First-principles data

| crystal | symmetry | theory | result |
|---|---|---|---|
| Rb2SiBr6 | Fm-3m, #225 | r²SCAN+rVV10 | volume of the unit cell 1092 Å³; number of formula units Z 4 |
| MoWO3 | R3c | r²SCAN | cell volume (hexagonal axes, 30 atoms) 315.3 Å³; volume per atom 10.51 Å³ |
| PbMgSeTe | P3m1 | WC | unit cell volume 136.8 Å³; number of formula units Z 1; volume per atom 34.20 Å³ |
| ScTiN2 | Pmmn, #59 | PET-MAD-S 1.6 (machine-learned potential) | cell volume (8 atoms) 82.89 Å³ |
| C16H28CuN2O2 | C2/c | rVV10 | volume of the conventional unit cell 1683 Å³; number of atoms in the cell 196; volume per atom 8.586 Å³ |
| Hf2Ta2C3 | C2/m, #12 | r²SCAN | volume of the conventional unit cell (14 atoms) 185.9 Å³; volume per atom 13.28 Å³ |
| SrMgO2 | P4/nmm | SevenNet-l3i5 (machine-learned potential) | unit cell volume 113.8 Å³; number of formula units Z 2 |
| MnCoPd2Ni8 | P-1, #2 | GGA-PBEsol | unit-cell volume 136.2 Å³; number of formula units Z 1 |
| LiIn5S4Se4 | P-42m | r²SCAN | unit cell volume (14 atoms) 376.7 Å³ |
| beryllium chloride (BeCl2) | Pa-3, #205 | PBE0 | unit cell volume (72 atoms) 1737 Å³; volume per atom 24.12 Å³ |
| Sn2SSe | Amm2 | rev-vdW-DF2 | volume of the unit cell 203.5 Å³; number of formula units Z 2 |
| K5LiS6 | Amm2 | GGA-PBE | unit-cell volume (24 atoms) 721.8 Å³ |